Computed values

| Formula | Space group | Theory | Remark | Result |
|---|---|---|---|---|
| Zn6SeTe5 | R3 | MACE-MPA-0+D3(BJ) (machine-learned potential) | - | cell volume (hexagonal axes, 36 atoms) 992.2 Å³ |
| As2In3Sb | I-4m2, #119 | DFT (PBEsol) | - | cell volume 363.6 Å³; number of formula units Z 2; volume per atom 30.30 Å³ |
| iodide of Millon's base (Hg2IN) | - | SOGGA | - | cell volume 446.1 Å³; number of formula units Z 4 |
| O6SnSr2Ti | I4/m, #87 | DFT (PBEsol) | - | cell volume (20 atoms) 249.6 Å³ |
| O4OsRb2 | I4/mmm, #139 | DFT (r2SCAN) | - | cell volume (14 atoms) 216.9 Å³ |
| Nb2Ni | Fmmm, #69 | hybrid DFT (HSE06) | - | cell volume 182.7 Å³; number of formula units Z 4; volume per atom 15.22 Å³ |
| Se2TlZr | P63/mmc, #194 | DFT (r2SCAN) | - | cell volume 212.3 Å³; number of atoms in the cell 8 |
| CdMg2Te3 | I4/mmm, #139 | DFT (PBEsol) | - | cell volume 315.3 Å³; number of atoms in the cell 12 |
| BaPtGe3 | I4mm | DFT (r2SCAN) | - | cell volume (Z = 2) 216.6 Å³; volume per atom 21.66 Å³ |
| GeS4Zn2 | I-42m, #121 | DFT (r2SCAN) | - | cell volume 297.2 Å³; number of formula units Z 2 |
| Al2GaO12V3 | C2, #5 | hybrid DFT (HSE06) | - | cell volume (Z = 2) 599.8 Å³; volume per atom 16.66 Å³ |
| CaGa2S4 (calcium gallium sulfide) | P21/c, #14 | hybrid DFT (HSE06) | - | cell volume 1287 Å³; number of formula units Z 8 |
| hexagonal tungsten monocarbide | - | hybrid DFT (HSE06) | - | cell volume 20.57 Å³; number of formula units Z 1; volume per atom 10.29 Å³ |
| CGeO6Pb | P2, #3 | SevenNet-0+D3(BJ) (machine-learned potential) | - | cell volume 128.5 Å³; number of formula units Z 1; volume per atom 14.28 Å³ |
| CdIn4La4Mg4Zn3 | P-43m, #215 | hybrid DFT (HSE06) | doubtful: the cells may be in different spin or electronic states, so their differences needn't come from the stated change | cell volume 402.9 Å³; number of formula units Z 1; volume per atom 25.18 Å³ |
| Ba4BiHg4K4Sb3 | P-43m, #215 | SevenNet-l3i5 (machine-learned potential) | - | cell volume (16 atoms) 615.0 Å³ |
| GeIr2SiTa2 | P-4m2, #115 | DFT (r2SCAN) | - | cell volume 105.3 Å³; number of formula units Z 1 |
| GeNd3Te2 | Fddd, #70 | r²SCAN+rVV10 | - | cell volume (96 atoms) 2943 Å³; volume per atom 30.66 Å³ |
| In5Mg3Pt4 | P-43m, #215 | OFR2 | - | cell volume 251.2 Å³; number of atoms in the cell 12 |
| AgAl3Si2Y3 | P-62m, #189 | DFT (r2SCAN) | - | cell volume (9 atoms) 178.9 Å³ |
| NbFe2Au8 | C2/m | DFT (r2SCAN) | - | cell volume (22 atoms) 366.6 Å³ |
| infinite-layer CuO2Sr | - | DFT (r2SCAN) | - | cell volume 52.62 Å³; number of formula units Z 1 |
| H2O5SZn | P-1, #2 | PBEsol+D3(BJ) | - | cell volume 166.2 Å³; number of atoms in the cell 18 |
| Mg2Ti3C2O3 | R-3m | DFT (r2SCAN) | - | cell volume (hexagonal axes) 297.3 Å³; number of formula units Z 3; volume per atom 9.910 Å³ |
| O6Sc2SrTh | Pmc21, #26 | DFT (r2SCAN) | - | cell volume 265.0 Å³; number of atoms in the cell 20; volume per atom 13.25 Å³ |
| BaPb2SrTe4 | P2/m, #10 | DFT (r2SCAN) | - | cell volume 304.2 Å³; number of atoms in the cell 8; volume per atom 38.02 Å³ |
| BaGa4O7 | C2/c, #15 | DFT (r2SCAN) | - | cell volume 720.0 Å³; number of formula units Z 4 |
| SrZr2N3 | Pnma | DFT (r2SCAN) | - | cell volume 331.2 Å³; number of atoms in the cell 24 |
| Mo6Nb2W3 | C2/m, #12 | DFT (r2SCAN) | - | cell volume 354.5 Å³; number of atoms in the cell 22; volume per atom 16.12 Å³ |
| MnSbZr | P4/nmm, #129 | DFT (r2SCAN) | - | cell volume (6 atoms) 113.9 Å³ |
| CO2 | P42/mnm | r²SCAN+rVV10 | doubtful | cell volume (Z = 2) 80.94 Å³ |
| Ge2Ni2PdPt | P21/m, #11 | DFT (r2SCAN) | - | cell volume 162.5 Å³; number of atoms in the cell 12 |